## Ti3Mo3Ir2 [R32]
LDA results
unit-cell volume (hexagonal axes, Z = 3): 352.8 Å³
volume per atom: 14.70 Å³

## Pt2Li [Fd-3m]
r²SCAN+SOC results
unit-cell volume: 400.9 Å³
number of atoms in the cell: 24
volume per atom: 16.70 Å³

## monoclinic tungstia [P2$_{1}$/c]
PET-MAD-S 1.6 (machine-learned potential) results
unit-cell volume (32 atoms): 431.4 Å³
volume per atom: 13.48 Å³

## O6 Pb1 Ti2 [P$\bar{3}$1m]
r²SCAN results
unit-cell volume (9 atoms): 102.8 Å³
volume per atom: 11.42 Å³

## Ag3 Ni4 Sn11 [Amm2]
GGA-PBE results
unit-cell volume: 744.8 Å³
number of atoms in the cell: 36
volume per atom: 20.69 Å³

## B1 H6 Li1 Zn1 [Cc]
GGA-PBE results
unit-cell volume (36 atoms): 355.0 Å³
volume per atom: 9.860 Å³

## rock-salt CsH [Fm-3m]
BEEF-vdW results
unit-cell volume: 277.5 Å³
number of atoms in the cell: 8

## La6 O2 Ti3 [I4/mmm]
GGA-PBEsol results
unit-cell volume (Z = 2): 540.6 Å³

## Al1 Cu1 O6 Ti2 [R3]
BLYP results
unit-cell volume (hexagonal axes, Z = 3): 313.4 Å³

## LaY2ScO6 [P-1]
GGA-PBE results
unit-cell volume (20 atoms): 302.0 Å³

## Mg1 Pd2 Zr1 [Cmmm]
GGA-PBEsol results
unit-cell volume: 269.7 Å³
number of formula units Z: 4

## Cd1 Cs2 F6 Li1 [I4/mmm]
HISS results
remark: doubtful: it relaxed to a cell whose proportions differ from the given one's by over 8%
unit-cell volume: 344.3 Å³
number of atoms in the cell: 20
volume per atom: 17.22 Å³